First-principles data

We ran r2SCAN+rVV10, from the optical spectrum on In2CaNaSe4 in I-4m2 and found that its intraband plasma energy ħω_p is 3.04 eV.
When Bi3PtBa in I4mm (wavelength: 633, thickness: 10) is calculated with PBEsol, from the optical spectrum, the intraband plasma energy ħω_p is 3.49 eV.
When SnIn2Ca in I4/mmm is calculated with r2SCAN, from the optical spectrum, the intraband plasma energy ħω_p is 6.90 eV.
We ran r2SCAN+rVV10, from the optical spectrum on NbHg2S2 in Cmc21 and found that its intraband plasma energy ħω_p is 3.48 eV.
We ran PBEsol, from the optical spectrum on GaBa2SiC6 in P-6m2 (wavelength: 800, thickness: 10) and found that its intraband plasma energy ħω_p is 3.95 eV.
When GaYGe in I41md is calculated with r2SCAN+rVV10, from the optical spectrum, the intraband plasma energy ħω_p is 2.69 eV.
When AlGa7 in Pm (wavelength: 633, thickness: 10) is calculated with r2SCAN+rVV10, from the optical spectrum, the intraband plasma energy ħω_p is 4.66 eV.
We ran r2SCAN, from the optical spectrum on ZnMgP2 in P4/mmm and found that its intraband plasma energy ħω_p is 6.58 eV.